Simulation summary

Q: What does r2SCAN+rVV10 give for Tl2Tm2PaSe6 in C2/m?
A: The electron effective mass along b is 1.6 mₑ, the conduction-band effective mass at 11° from the a axis is 2.2 mₑ and the m_e* at 11° from the ab-plane normal is 5.6 mₑ.

Q: What does r2SCAN+rVV10 give for monoclinic GaBiSe3 in P21/m?
A: The conduction-band effective mass along a is 0.16 mₑ, the electron effective mass along b is 0.24 mₑ and the electron effective mass along the c axis is 3.8 mₑ.